GaHfRu₂ (space group P4/mmm, tetragonal) | r²SCAN | Vzz(Ru) -5.73 ×10²¹ V/m² | asymmetry parameter η of the Ru EFG tensor 0.52 | magnitude of the Ru quadrupole coupling constant 63.7 MHz | highest nuclear quadrupole resonance frequency of ruthenium 18.2 MHz | Vzz(Hf) -2.26 ×10²¹ V/m² | asymmetry parameter η of the Hf EFG tensor 0.00
Pu₃NaCs₄O₁₂ (space group I4/m, tetragonal) | r²SCAN+U | Vzz(Cs) 9.14 ×10²¹ V/m² | asymmetry parameter η of the Cs EFG tensor 0.28 | magnitude of the Cs quadrupole coupling constant 0.758 MHz | highest nuclear quadrupole resonance frequency of cesium 0.161 MHz | Vzz(Na) -0.33 ×10²¹ V/m² | asymmetry parameter η of the Na EFG tensor 0.00